{"compound": "BaAg2Ge2", "space_group": "I4/mmm, No. 139", "method": "DFT (r2SCAN)", "electron phonon coupling lambda": 0.39, "three lowest branches share of lambda [%]": 31, "superconducting temperature [K]": 0.17, "superconducting temperature anisotropic [K]": 0.19, "superconducting temperature by McMillan's formula [K]": 0.21, "superconducting temperature by Allen and Dynes formula [K]": 0.21}
{"compound": "Y2GaSb4", "space_group": "P-4m2, No. 115", "method": "WC", "energy of formation [eV/atom]": -0.67}
{"compound": "Hf2CrAl", "space_group": "P4/mmm, No. 123", "method": "DFT (r2SCAN)", "states at the Fermi level per eV per atom of its element (Hf 5d)": 0.44, "states at the Fermi level per eV per atom of its element (Cr 3d)": 1.25, "states at the Fermi level per eV per atom of its element (Al 3p)": 0.18}
{"compound": "calcium ferrite-type MgAl2O4 (201)", "space_group": "Pnma, No. 62", "system": "terminated by Al over O, from the bulk band edges", "method": "hybrid DFT (HSE06)", "surface electron affinity [eV]": 1.69}
{"compound": "Ba2PtO4", "space_group": "I41/acd", "method": "DFT (r2SCAN)", "distance to the next valence band [eV]": 0.00}
{"compound": "VWCu2", "space_group": "Cmmm, No. 65", "system": "at the lattice parameters of VWIr2", "method": "TPSS", "density of states within about 0.2 eV of the Fermi level [states/eV per atom]": 1.106, "mean Fermi velocity [10⁵ m/s]": 2.726}
{"compound": "Tl4SnS4", "space_group": "C2/m, No. 12", "method": "r²SCAN+rVV10", "energy above competing phases [meV/atom]": -20}
{"compound": "TaCoP2", "space_group": "Pnma, No. 62", "method": "DFT (r2SCAN)", "unscreened plasma energy of free electrons [eV]": 3.29, "least unscreened plasma energy over polarisations [eV]": 2.32, "lowest plasmon [eV]": 21.89, "sunlight absorbed by an opaque piece [%]": 50, "daylight through a 10 nm film [%]": 25, "width of hyperbolic range [eV]": 0.00}
{"compound": "HfZr2S6", "space_group": "P-31m, No. 162", "system": "2D form, number of layers: 3", "method": "PET-MAD-S 1.6+D3(BJ) (machine-learned potential)", "cleavage energy [J/m2]": 0.37}
{"compound": "Cs4SnCl6", "space_group": "R-3c, No. 167", "system": "tin-119 Mössbauer spectra", "method": "r²SCAN+rVV10", "isomer shift against CaSnO3 or SnO2 (Sn) [mm/s]": 4.34, "quadrupole splitting (Sn) [mm/s]": 0.04, "field gradient Vzz (Sn) [×10²¹ V/m²]": -0.44, "field gradient's asymmetry (Sn)": 0.00}
{"compound": "a-Si0.8B0.2O0.76N0.76", "method": "r²SCAN+rVV10", "remark": "a learned potential made the glass", "longitudinal speed of sound [km/s]": 8.21, "transverse speed of sound [km/s]": 4.65}
{"compound": "HgZn3SeTe3", "space_group": "R3m, No. 160", "method": "SevenNet-l3i5 (machine-learned potential)", "remark": "without LO-TO splitting", "top optical phonon [cm-1]": 190}
{"compound": "Na4Y3CrS8", "space_group": "R-3m", "method": "DFT (r2SCAN)", "nearest neighbours (Cr–S) [Å]": 2.54, "nearest neighbours (Y–S) [Å]": 2.71, "nearest neighbours (Na–S) [Å]": 2.85}
{"compound": "LiYMgMoN4", "space_group": "Pc", "method": "DFT (r2SCAN)", "hydrostatic piezoelectric coefficient [pC/N]": 44.3, "largest piezoelectric shear coefficient [pC/N]": 240.1, "largest coupling of a shear thickness vibration [%]": 66.3}
{"compound": "Ti3Ni3Rh", "space_group": "P63/m, No. 176", "method": "DFT (r2SCAN)", "states at the Fermi level per eV per atom of its element (Ti 3d)": 0.97, "states at the Fermi level per eV per atom of its element (Ni 3d)": 0.42, "states at the Fermi level per eV per atom of its element (Rh 4d)": 0.33}
{"compound": "Ca2PdCu3As4", "space_group": "P-4m2, No. 115", "method": "DFT (r2SCAN)", "colour CIELAB (L*)": 67, "colour CIELAB (a*)": 10, "colour CIELAB (b*)": -2, "colour CIELAB (C*)": 10}
{"compound": "KIrSe2 (11-20)", "space_group": "R-3m, No. 166", "system": "thickness t = 11.6 Å", "method": "TASK", "calculated smallest direct gap [eV]": 0.815}
{"compound": "Ag8Hg16In7NbSe32", "space_group": "P1, No. 1", "method": "hybrid DFT (HSE06)", "calculated band gap [eV]": 0.00}
{"compound": "I4/mmm Rb2CaH4(001) on P-4m2 InGaSb2(001) [zincblende (100)]", "method": "r²SCAN+rVV10 with HSE06 band edges", "valence offset (film less substrate) [eV]": -2.87, "conduction offset (film less substrate) [eV]": 1.44}
{"compound": "Cs3GaS3", "space_group": "C2/m", "method": "r²SCAN+rVV10", "nearest neighbours (Ga–S) [Å]": 2.25, "nearest neighbours (Cs–S) [Å]": 3.38}
{"compound": "Y2MgSe4", "space_group": "C2/m, No. 12", "method": "hybrid DFT (HSE06)", "calculated least direct gap [eV]": 2.78, "calculated band gap with spin-orbit coupling [eV]": 2.29}
{"compound": "Ba4Zn3CdSn4", "space_group": "Imm2", "method": "DFT-PBEsol", "volume [Å³/atom]": 31.1}
{"compound": "KLaSiSe4", "space_group": "P21, No. 4", "method": "r²SCAN+rVV10 and r²SCAN", "electron Frohlich coupling": 3.04, "electron polaron binding [meV]": 64, "electron polaron mass [m_e]": 2.5, "hole Frohlich coupling": 2.66, "hole polaron binding [meV]": 58, "mean longitudinal polar phonon [meV]": 20}
{"compound": "Sr2GaAsSe5", "space_group": "Cmc21", "method": "r²SCAN+rVV10 shifted to the HSE06 gap", "calculated onset above band gap [eV]": 0.58, "onset of direct absorption at 10 per μm [eV]": 2.62, "direct absorption at 589 nm [per μm]": 0.00, "efficiency of an ideal solar cell 0.5 μm thick by direct absorption [%]": 12.3}
{"compound": "TaNb4Sb4", "space_group": "I4/m, No. 87", "method": "DFT (r2SCAN)", "states at Fermi level with spin-orbit coupling [per eV per atom]": 0.42}
{"compound": "BaCaMgAsP", "space_group": "Cmc21, No. 36", "system": "vacancy on the Ca sublattice", "method": "hybrid DFT (HSE06)", "remark": "further charges may be stable", "transition level above valence band (-1/-2) [eV]": 0.09, "transition level below conduction band (-1/-2) [eV]": 1.22}
{"compound": "BaTiOF4", "space_group": "Pbcm, No. 57", "system": "holes", "method": "r²SCAN+SOC", "Seebeck coefficient at 600 K (doping 1e+18 per cm³) [μV/K]": 750, "Seebeck coefficient at 600 K (doping 1e+19 per cm³) [μV/K]": 551, "Seebeck coefficient at 600 K (doping 1e+20 per cm³) [μV/K]": 352, "Seebeck coefficient at 600 K (doping 1e+21 per cm³) [μV/K]": 150}
{"compound": "NiPtCuGa", "space_group": "F-43m, No. 216", "method": "DFT (r2SCAN)", "reflectance (450 nm) [%]": 52, "reflectance (550 nm) [%]": 55, "reflectance (633 nm) [%]": 51, "reflectance (650 nm) [%]": 52}
{"compound": "RaLa3Sc4O11(OH)", "space_group": "Pm, No. 6", "method": "DFT (r2SCAN)", "mean Bader charge (Ra) [e]": 1.58, "mean Bader charge (La) [e]": 2.13, "mean Bader charge (Sc) [e]": 2.07, "mean Bader charge (O) [e]": -1.40, "mean Bader charge (H) [e]": 0.56}
{"compound": "ScPt3Ge", "space_group": "P4mm, No. 99", "method": "DFT-PBEsol", "elastic constant C33 [GPa]": 237.0, "elastic constant C44 [GPa]": 23.97, "Poisson's ratio (Hill average)": 0.350, "longitudinal speed of sound in a polycrystal [km/s]": 3.989, "transverse speed of sound in a polycrystal [km/s]": 1.914, "elastic Debye temperature [K]": 245.2}
{"compound": "CdAlBiTe", "space_group": "R3m", "method": "r²SCAN+rVV10", "hole mass (in the ab plane) [m_e]": 0.26, "hole mass (along c) [m_e]": 1.3}
{"compound": "MgCrSn4", "space_group": "I4/mcm, No. 140", "method": "DFT (r2SCAN)", "states at Fermi level with spin-orbit coupling [per eV per atom]": 0.50}